wurtzite CdSe in P63mc was studied in revPBE, where its unit cell volume (Z = 2) equals 122.7 Å³.

Within PBEsol, Ca1 O2 Zn1 in I41/amd is found to have a unit cell volume (Z = 4) of 186.7 Å³.

Within PBE, Ni2 Pd1 in P-3m1 is found to have a unit cell volume of 37.83 Å³ and a number of atoms in the cell of 3.

KLuS2 in R-3m was studied in PBE, where its unit cell volume (hexagonal axes) equals 302.1 Å³ and its number of formula units Z equals 3.

Within LDA, VNbN2 in P-3m1 is found to have a unit cell volume of 37.70 Å³ and a number of atoms in the cell of 4.

Ag1 F2 Li1 in I41/amd was studied in PET-MAD-S 1.6 (machine-learned potential), where its unit cell volume equals 194.1 Å³ and its number of atoms in the cell equals 16.

Ag1 Hf2 Ni1 in Fm-3m was studied in PET-OMat-S (machine-learned potential), where its unit cell volume (Z = 4) equals 286.9 Å³.

Within r²SCAN, CrB-type MnB (remark: doubtful) is found to have a unit cell volume of 66.82 Å³ and a number of formula units Z of 4.

C49 TiSi2 was studied in r²SCAN, where its unit cell volume (Z = 4) equals 169.9 Å³.

Within r²SCAN, As1 In1 Se1 Zn1 in I212121 is found to have a unit cell volume of 410.9 Å³ and a number of formula units Z of 4.

Within r²SCAN, LaRuGa2 in Pnma is found to have a unit cell volume of 318.1 Å³, a number of formula units Z of 4 and a volume per atom of 19.88 Å³.

C1 N4 Ti8 in P-4m2 was studied in r²SCAN, where its unit cell volume equals 152.0 Å³, its number of atoms in the cell equals 13 and its volume per atom equals 11.69 Å³.

Within PET-OMat-S (machine-learned potential), As2 Ga3 P1 in P3m1 is found to have a unit cell volume (6 atoms) of 136.9 Å³.

In1 N3 Sr3 in P63/m was studied in r²SCAN, where its unit cell volume (14 atoms) equals 286.2 Å³.

Within PBEsol, N5 Sb3 in Imm2 (remark: doubtful: it relaxed to a cell whose proportions differ from the given one's by over 8%) is found to have a unit cell volume of 205.4 Å³ and a number of formula units Z of 2.

Within PBE, Nb2AsP in Imm2 is found to have a unit cell volume (8 atoms) of 134.9 Å³.

Within r²SCAN+rVV10, TiNb5SnTe in Pmm2 is found to have a unit cell volume (8 atoms) of 145.2 Å³ and a volume per atom of 18.15 Å³.

Al1 Ti1 Zr1 in P63/mmc was studied in r²SCAN+rVV10, where its unit cell volume (Z = 2) equals 110.5 Å³ and its volume per atom equals 18.41 Å³.

γ-TiAl was studied in PBEsol, where its unit cell volume equals 31.60 Å³, its number of formula units Z equals 1 and its volume per atom equals 15.80 Å³.

Ti4FeZn in P4/mmm was studied in PBEsol, where its unit cell volume (6 atoms) equals 88.06 Å³.

Ca3 O6 U1 in P21/c was studied in r²SCAN, where its unit cell volume equals 282.4 Å³ and its number of atoms in the cell equals 20.

Within r²SCAN, Lu1 O4 Pu1 in I41/amd is found to have a unit cell volume (24 atoms) of 291.8 Å³ and a volume per atom of 12.16 Å³.

monazite-type SrSeO4 was studied in HSE06, where its unit cell volume (Z = 4) equals 355.0 Å³.

Within MS2, zinc-blende BeSe is found to have a unit cell volume of 136.3 Å³ and a number of atoms in the cell of 8.